intermetallic SrRh₂ in P6₃/mmc was studied in DFT (PBEsol), where its cell volume equals 221.2 Å³ and its number of atoms in the cell equals 12.

Bi in P6₃/mmc was studied in MACE-MPA-0 (machine-learned potential), where its unit-cell volume (2 atoms) equals 63.33 Å³.

Pb4HgSe5 in I4/mmm was studied in PET-OMat-S (machine-learned potential), where its unit cell volume equals 580.2 Å³ and its number of formula units Z equals 2.

the niobium titanium silicide NbTi₃Si₈ in Pmm2 was studied in DFT (PBEsol), where its unit cell volume equals 169.0 Å³ and its number of formula units Z equals 1.

Within SevenNet-0 (machine-learned potential), B20 RuSi is found to have a conventional cell volume (Z = 4) of 103.7 Å³.

Within DFT (r2SCAN), the barium iridium rhodium oxide BaIrRhO₆ in P-31m is found to have a volume of the unit cell (Z = 2) of 269.5 Å³.

Within DFT (r2SCAN), intermetallic Nd₄Rh₂Hg₅ in P2/m is found to have a unit-cell volume of 276.5 Å³ and a number of atoms in the cell of 11.

Within DFT (LDA), Ti3LaB in Pm-3m is found to have a volume of the unit cell of 85.25 Å³ and a number of atoms in the cell of 5.